First-principles data

formula	symmetry	case	method	cleaving energy [J/m²]
HfS2Br2	C2/m	two-dimensional (2D) nanosheet, 2-layer slab	rev-vdW-DF2	0.22
manganese tin sulfide (Mn2SnS6)	C2/m	two-dimensional (2D) nanosheet, 1L nanosheet	r2SCAN+rVV10	0.29
TeSe2	R-3m	two-dimensional (2D) nanosheet, 2-layer slab	rVV10	0.42
Nb2CSe2	P-3m1	two-dimensional (2D) nanosheet, 1L nanosheet	rVV10	0.50
ZrHf4Se8Te2	Cm	two-dimensional (2D) nanosheet, 2-layer slab	r2SCAN+D3(BJ)	0.35
LuHCl	R-3m	two-dimensional (2D) nanosheet, 2-layer slab	vdW-DF-cx	0.34
tin selenide (SnSe5)	C2/m	two-dimensional (2D) nanosheet, 2-layer slab	r2SCAN+D3(BJ)	0.35
strontium bismuth oxide (SrBi2O4)	R-3m	two-dimensional (2D) nanosheet, 1L nanosheet	rev-vdW-DF2	0.30